Computed values

## oxalic acid (P2₁/c, #14)
r²SCAN results
average O 1s screening shift: 3.16 eV